Simulation summary

crystal & space group & functional & remark & result \\
\hline
CuAuGeSe3 & Iba2, no. 45 & r2SCAN+rVV10 & - & total magnetic moment per formula unit 0.00 μ_B \\
RuFe5Pt2 & Cmmm, no. 65 & r²SCAN & another spin order may be lower & net magnetic moment 16.81 μB/formula unit \\
U2Pt3Al & C2/m, no. 12 & r²SCAN & - & total magnetic moment 0.00 μB/formula unit \\
Ni6CoSb & P-6m2 & GGA-PBEsol & another spin order may be lower & magnetic moment per formula unit 3.72 μB \\
Zr2CS & P-6m2 & r²SCAN & - & total magnetic moment 0.00 μB/formula unit \\
Mn2RuPd6 & Fmmm, no. 69 & GGA-PBEsol & doubtful; another spin order may be lower & magnetic moment 6.37 μB/formula unit \\
Mn3ZnBi4 & P63/mmc, no. 194 & r2SCAN+rVV10 & - & net magnetic moment 11.07 μB per formula unit \\
MgCrRh4Ga2 & P4/mmm, no. 123 & r2SCAN+rVV10 & - & magnetic moment 0.00 μB/formula unit \\
cobalt tetraphosphide & P21/c, no. 14 & r²SCAN & - & net moment 0.00 μB/formula unit \\
MgMnPd6 & I4mm, no. 107 & AM05 & - & total magnetic moment 4.53 μB per formula unit \\
LiAlGe2As4 & I-4, no. 82 & r2SCAN+rVV10 & - & total magnetic moment 0.00 μB per formula unit \\
Ti6GaGe & P-6m2 & r²SCAN & - & net moment per formula unit 0.00 μB \\
LiZr2Ni2 & P4/mbm, no. 127 & r²SCAN & - & net magnetic moment 0.00 μB per formula unit \\
Ba5PdSn4 & P-1, no. 2 & r²SCAN & - & total spin moment 0.31 μB/formula unit \\
NaLiV2O4 & Amm2 & r2SCAN+U & - & net magnetic moment 0.00 μB per formula unit \\
HfAs & Fm-3m, no. 225 & r²SCAN & - & magnetic moment 0.00 μB per formula unit \\
tungsten trioxide & Pbcn, no. 60 & HSE & - & total spin moment 0.00 μB per formula unit \\
Mn3Pb & Pm-3m, no. 221 & HSE & not the ground state & magnetic moment per formula unit 13.50 μB \\
LaBiOS2 & P4/nmm, no. 129 & vdW-DF3-opt2 & - & total magnetic moment 0.00 μB/formula unit \\
Sr8ZnSn2 & C2/m, no. 12 & r²SCAN & - & total spin moment per formula unit 1.85 μB \\
Ce2OCl3 & C2/m & r2SCAN+U & - & magnetic moment per formula unit 0.00 μB \\
Zr2Ti2N3 & C2/m, no. 12 & r²SCAN & - & total magnetic moment 0.00 μB per formula unit \\
Ti3V3Sb2 & R32 & r²SCAN & - & total magnetic moment 0.00 μB per formula unit \\
AuMnO2 & C2/m, no. 12 & WC & not the ground state & total magnetic moment 3.98 μB per formula unit \\
SrIrP & I41md & r²SCAN & - & total spin moment 0.00 μB/formula unit \\
Rh3CdPb2 & P6/mmm, no. 191 & r²SCAN & - & magnetic moment 0.00 μB/formula unit \\
PdTeS & Pca21, no. 29 & GGA-PBEsol & - & total magnetic moment 0.00 μB per formula unit \\
Li7TlSe2 & I4/mmm, no. 139 & r2SCAN+rVV10 & - & magnetic moment 0.00 μB/formula unit \\
Mg5Rh3 & P4/mmm & r2SCAN+rVV10 & - & total magnetic moment 0.00 μB per formula unit \\
barium chromate(V) & R-3m, no. 166 & AM05 & other calculations of this phase find no net moment & magnetic moment 2.00 μB/formula unit \\
Fe2CoMn2Ni & P4mm, no. 99 & r²SCAN & another spin order may be lower & total magnetic moment 15.61 μB/formula unit \\
MoVS2Se2 & P-6m2, no. 187 & rVV10+SOC & - & net magnetic moment 0.82 μB/formula unit \\